Simulation summary

* antiperovskite Sm3AlC: DFT-r2SCAN elastic modulus c11 152 GPa, elastic modulus c12 34.0 GPa, elastic modulus c44 53.3 GPa
* SrMgGa2Al [I-4m2]: DFT-r2SCAN bare intraband plasma frequency ħω_p 4.36 eV, lowest unscreened intraband plasma energy over electric-field directions 3.22 eV, ħω of the lowest plasmon 12.57 eV, solar-weighted absorptance of an optically thick sample 44 %, visible light transmission (VLT) through a 10 nm film 18 %, hyperbolic bandwidth 0.10 eV
* Fm-3m TbAs (100) deposited on P6/mmm HfB2 (10-11), coincidence cell 2: r2SCAN+rVV10 work of separation per unit area 1.77 J/m², shortest interfacial contact distance 2.15 Å, CPD -0.325 eV
* niobium rhodium carbide (Nb6RhC4) [Cmcm]: DFT-r2SCAN abs. cross section per particle volume (small sphere in water, 400–700 nm) 14 μm²/μm³, abs. cross section per particle volume (small sphere in water, 700–1350 nm) 4.5 μm²/μm³
* TaWAu8 intermetallic [Cmmm]: PET-OMAD-S (machine-learned potential) lowest zone-centre optic mode frequency (negative when imaginary) 46.86 cm-1
* Rb2SrAs2O6 [C2/m]: r2SCAN shifted to the HSE06 gap refractive index in the long-wavelength limit 1.71, high-frequency dielectric constant 2.94, refractive index n (λ = 589 nm) 1.74, double refraction at long wavelengths 0.034, birefringence Δn at 589 nm 0.048, reciprocal dispersive power 37
* LaPt3Au2 intermetallic [P6/mmm]: DFT-r2SCAN (remark: metallic, and in good metals electrons carry most of the heat) K/G 2.79, v_l 3.93 km/s, transverse speed of sound 1.94 km/s, mean sound velocity v_m 2.17 km/s, characteristic Debye temperature Θ 240 K, minimum phonon thermal conductivity 0.60 W m⁻¹ K⁻¹
* BaZnOTe [P3m1]: r2SCAN+rVV10 formation energy relative to the convex hull 48 meV per atom, cohesive energy E_c 4.16 eV per atom, mass density 5.71 g/cm3, ΔH_f (incl. SOC) -1.838 eV per atom
* Ca3Pt2Ge4 [C2/m]: DFT-r2SCAN elastic modulus c46 -7.1 GPa
* MgGaSiN3 [Cc], +1% (001) biaxial strain: DFT-HSE06 electron effective mass 0.31 m_0
* CdI2-type silicon(IV) sulfide, temperature: 300: r2SCAN+D4 phonon thermal conductivity κ_ph in the direction where it is highest, from the Boltzmann equation with r2SCAN at room temperature 36.34 W m⁻¹ K⁻¹, direction-averaged phonon thermal conductivity of the isotopically pure crystal at room temperature from the Boltzmann transport equation with r2SCAN 25.52 W m⁻¹ K⁻¹, 4ph scattering rate Γ_4ph normalised by the total rate for heat-carrying modes at room temperature (BTE with r2SCAN force constants) 3.4 %, phonon mean free path at 50% cumulative lattice thermal conductivity at room temperature (BTE, r2SCAN) 30.3 nm, lattice thermal conductivity κ_a at room temperature from r2SCAN BTE calculations 36.34 W m⁻¹ K⁻¹, κ_ph(300 K) parallel to b from the Peierls–Boltzmann equation at the r²SCAN level 36.34 W m⁻¹ K⁻¹
* GdAlCO [R-3m], Gd-155 Moessbauer spectrometry: DFT-r2SCAN mean IS (vs. SmPd3 source) 0.44 mm/s
* Fe2Ni intermetallic [Immm]: DFT-r2SCAN abs. cross section per particle volume (small sphere in water, 400–700 nm) 15 μm²/μm³, abs. cross section per particle volume (small sphere in water, 700–1350 nm) 5.7 μm²/μm³
* yttrium zirconium titanium phosphide (YZrTi2P2) [I4mm]: HSE12s near-Fermi-level density of states (DOS, window half-width ≈ 0.2 eV) 0.537 states/eV per atom
* neodymium disulfide [P4/nmm]: DFT-r2SCAN neodymium 5d density of states at the Fermi energy per eV per neodymium atom 0.026, sulfur 3p density of states at the Fermi energy per eV per sulfur atom 0.20
* C2/m Zn2V2O7 (021) on Pa-3 SrN2O6 (110): r2SCAN+rVV10 with HSE06 band edges valence band offset of Zn2V2O7 with respect to SrN2O6 0.892 eV, conduction band offset of Zn2V2O7 with respect to SrN2O6 -1.44 eV